Simulation summary

Calculations on Zn2Sn2AsP3 (space group C2) with r²SCAN yield a total magnetic moment per formula unit of 0.00 μB.
Calculations on Cs2AgFeF6 (space group P-3m1) with r²SCAN (remark: another spin order may be lower) yield a total magnetic moment per formula unit of 1.66 μB.
Calculations on TiGePo (space group P4/nmm) with rev-vdW-DF2 yield a total magnetic moment per formula unit of 0.00 μB.
With PBE+D3(BJ), we obtain for orthorhombic CrI2 (remark: other calculations of this phase find no net moment) a total magnetic moment per formula unit of 4.00 μB.
Calculations on LiScAsH (space group P-6m2) with PBE yield a total magnetic moment per formula unit of 0.00 μB.
Calculations on Ca2MgZn (space group Cmcm) with r²SCAN yield a total magnetic moment per formula unit of 0.00 μB.
Calculations on Zr2Mn3Si4 (space group P21/c) with r²SCAN yield a total magnetic moment per formula unit of 0.00 μB.
Calculations on HfVSnS6 (space group Cm) with PBEsol (remark: another spin order may be lower) yield a total magnetic moment per formula unit of 1.00 μB.
Calculations on VSn4Te10 (space group P-3m1) with LDA (remark: another spin order may be lower) yield a total magnetic moment per formula unit of 1.83 μB.
Calculations on MgSi3 (space group R-3m) with r²SCAN yield a total magnetic moment per formula unit of 0.00 μB.
Calculations on Li2FeAlO4 (space group Pc) with r²SCAN+U yield a total magnetic moment per formula unit of 0.00 μB.
With r²SCAN, we obtain for Cu12VAs3S16 (space group R3c) a total magnetic moment per formula unit of 0.00 μB.
Calculations on LaGdO2Br2 (space group P4mm) with r²SCAN+rVV10 yield a total magnetic moment per formula unit of 0.00 μB.
Calculations on Co5Ga (space group C2/m) with r²SCAN yield a total magnetic moment per formula unit of 8.5 μB.
With r²SCAN, we obtain for Cu8Zn3GeS12 (space group Cm) a total magnetic moment per formula unit of 0.00 μB.
With r²SCAN+rVV10, we obtain for CaEu2Po3 (space group P-3m1) a total magnetic moment per formula unit of 14.00 μB.
Calculations on PbBiO(PO4) (space group P-1) with r²SCAN yield a total magnetic moment per formula unit of 0.00 μB.
With r²SCAN, we obtain for TiVRhAl (space group F-43m) a total magnetic moment per formula unit of 3.0 μB.
Calculations on Nb12Si11B (space group Amm2) with PBEsol yield a total magnetic moment per formula unit of 0.00 μB.
With PBEsol, we obtain for Sr2MnTeO6 (space group Fm-3m) (remark: not the ground state) a total magnetic moment per formula unit of 4.96 μB.
Calculations on Li4BaAs2 (space group R-3m) with r²SCAN+rVV10 yield a total magnetic moment per formula unit of 0.00 μB.
Calculations on LuAuAl (space group P-62m) with r²SCAN yield a total magnetic moment per formula unit of 0.00 μB.
Calculations on kagome metal CsTi3Bi5 with r²SCAN+rVV10 yield a total magnetic moment per formula unit of 0.00 μB.
Calculations on ScMgIr2 (space group P4/mmm) with r²SCAN yield a total magnetic moment per formula unit of 0.00 μB.